DFT results

Compound	Symmetry	Functional	Result
Cd₂SSe	C2, no. 5	DFT-PBEsol	volume of the conventional unit cell 847.1 Å³; number of formula units Z 8; volume per atom 26.47 Å³
rubidium auride	P6₃/mmc, no. 194	r2SCAN+rVV10	unit cell volume 143.4 Å³; number of atoms in the cell 4; volume per atom 35.84 Å³
ZrTiO4	P-4m2	MACE-MPA-0 (machine-learned potential)	unit cell volume (6 atoms) 66.38 Å³; volume per atom 11.06 Å³
Li₂ReRuP₂	P4̄m2, no. 115	DFT-r2SCAN	volume of the unit cell 91.56 Å³; number of formula units Z 1; volume per atom 15.26 Å³
CuHg₂TlTe₄	Cm, no. 8	DFT (LDA)	conventional cell volume 504.4 Å³; number of atoms in the cell 16
Tm₃B₂N₄	Immm, no. 71	DFT-r2SCAN	unit cell volume 203.2 Å³; number of atoms in the cell 18
GaAl3Sb4	I-42m	r2SCAN+rVV10	volume of the conventional unit cell 464.0 Å³; number of formula units Z 2
Yb2Co3NiSi4	C222	DFT-PBEsol	volume of the unit cell 281.9 Å³; number of atoms in the cell 20
NbW₃S₈	Imm2, no. 44	r2SCAN+D3(BJ)	unit cell volume (24 atoms) 437.2 Å³; volume per atom 18.22 Å³
CaB₂C₆	Fmm2, no. 42	r2SCAN+rVV10	unit cell volume (Z = 4) 406.8 Å³
Rb2OsO4	I-42m	DFT (LDA)	conventional cell volume (Z = 2) 313.1 Å³; volume per atom 22.37 Å³
CH₇F₅N₆O₂S	P1̄, no. 2	r2SCAN+rVV10	conventional cell volume (Z = 2) 407.4 Å³
Au₃Pd₇	C2/m, no. 12	DFT-PBEsol	cell volume V (20 atoms) 305.1 Å³; volume per atom 15.25 Å³
Hf₂CoP₂	P6₃/mmc, no. 194	DFT-PBE	conventional cell volume 156.1 Å³; number of formula units Z 2
A-lanthanum(III) oxide	-	DFT-PBEsol	conventional cell volume (Z = 1) 79.81 Å³
Sr₂Si₂S₅O	I4/mmm, no. 139	SevenNet-l3i5 (machine-learned potential)	unit cell volume (Z = 2) 376.0 Å³
TaPt	Pmma, no. 51	DFT-r2SCAN	volume of the conventional unit cell (Z = 2) 64.76 Å³
AgCuIn₂Se₄	I4̄, no. 82	DFT (LDA)	cell volume 401.8 Å³; number of atoms in the cell 16; volume per atom 25.11 Å³
CaYSnN₃	P3m1, no. 156	DFT-r2SCAN	cell volume V 82.44 Å³; number of atoms in the cell 6
Ge₉Si	R3m, no. 160	GFN1-xTB (tight binding)	unit cell volume (hexagonal axes) 724.0 Å³; number of atoms in the cell 30; volume per atom 24.13 Å³
WMoPt2Al4	Pmmm	DFT-HSE06	cell volume 118.6 Å³; number of formula units Z 1
GeZrO₃	Amm2, no. 38	DFT (LDA)	conventional cell volume (Z = 2) 136.3 Å³
Ba2CoCu2N2	Cmce	DFT-PBEsol	cell volume V (Z = 4) 538.4 Å³
YCoHfN₃	Pmmn, no. 59	DFT-r2SCAN	unit cell volume (Z = 4) 278.2 Å³
HfTa₂Zn₃	P4/mmm, no. 123	DFT-r2SCAN	unit-cell volume 98.16 Å³; number of formula units Z 1
Ba₃Pu₂O₇	Cmc2₁, no. 36	r2SCAN+rVV10	unit-cell volume (48 atoms) 850.6 Å³
Hf2NbTiSi4	Pm	SevenNet-0 (machine-learned potential)	unit cell volume 130.4 Å³; number of atoms in the cell 8
Sc8CoAu2	C2/m	DFT-r2SCAN	volume of the conventional unit cell 460.0 Å³; number of atoms in the cell 22; volume per atom 20.91 Å³
Ti₆C	P3̄1m, no. 162	MS0	unit cell volume 111.2 Å³; number of atoms in the cell 7
V2W4C3N3	P3m1	DFT-HSE06	cell volume (12 atoms) 116.4 Å³; volume per atom 9.697 Å³
Ga₂GeS₂	P3̄m1, no. 164	r2SCAN+D4	cell volume V (Z = 2) 219.5 Å³
Be2Si2AsP3	Pm	DFT-PBEsol	cell volume (8 atoms) 136.3 Å³; volume per atom 17.04 Å³